Calculated properties

With DFT-r2SCAN, we obtain for ZnLaSbO [P4/nmm] a states at Fermi level with spin-orbit coupling of 0.004 per eV per atom.
Calculations on Sn₂Sr₆NSe [Fm3̄m] with r²SCAN+rVV10 yield a states at Fermi level with spin-orbit coupling of 0.54 per eV per atom.
Calculations on BaPd₂SnSe₄ (barium palladium tin selenide) [I4̄2m] with r²SCAN+rVV10 yield a states at Fermi level with spin-orbit coupling of 0.19 per eV per atom.
Calculations on Mn₂ZrTaO₈ (manganese zirconium tantalum oxide) [Cmmm] with r²SCAN+U yield a states at Fermi level with spin-orbit coupling of 0.15 per eV per atom.
Calculations on NiAu3 [P4/mmm] with DFT-r2SCAN yield a states at Fermi level with spin-orbit coupling of 0.21 per eV per atom.
Calculations on RhThSiH [P4/nmm] with DFT-r2SCAN yield a states at Fermi level with spin-orbit coupling of 0.36 per eV per atom.
With DFT-r2SCAN, we obtain for Y3Ir2PdIn2Sn [Amm2] a states at Fermi level with spin-orbit coupling of 0.68 per eV per atom.
With DFT-r2SCAN, we obtain for HfTiMoPt [F-43m] a states at Fermi level with spin-orbit coupling of 0.35 per eV per atom.
Calculations on MgPd4PtAs [P4/mmm] with DFT-r2SCAN yield a states at Fermi level with spin-orbit coupling of 0.29 per eV per atom.
With DFT-r2SCAN, we obtain for intermetallic NiPt [Cm] a states at Fermi level with spin-orbit coupling of 0.80 per eV per atom and a cohesive energy with spin-orbit coupling of 4.94 eV/atom.
Calculations on CuPd₂Te₆ (copper palladium telluride) [P3̄1m] with r²SCAN+rVV10 yield a states at Fermi level with spin-orbit coupling of 0.55 per eV per atom.
Calculations on Ca₂Au₃Ge₂ (calcium gold germanide) [C2/m] with DFT-r2SCAN yield a states at Fermi level with spin-orbit coupling of 0.31 per eV per atom.
Calculations on intermetallic CoNi₄Rh₂Ir [P2/m] with DFT-r2SCAN yield a states at Fermi level with spin-orbit coupling of 0.94 per eV per atom and a cohesive energy with spin-orbit coupling of 4.94 eV/atom.
With DFT-r2SCAN, we obtain for NbTa₃C₂As₂ [P3m1] a states at Fermi level with spin-orbit coupling of 0.30 per eV per atom.
Calculations on GaAlBi [P-1] with DFT-r2SCAN yield a states at Fermi level with spin-orbit coupling of 0.43 per eV per atom.
Calculations on intermetallic W₂FePt [I4/mmm] with DFT-r2SCAN yield a states at Fermi level with spin-orbit coupling of 0.44 per eV per atom and a cohesive energy with spin-orbit coupling of 6.23 eV/atom.